Cs1 Er1 Te3 Zn1 in No. 63 | r2SCAN | cell volume V (24 atoms) 873.1 Å³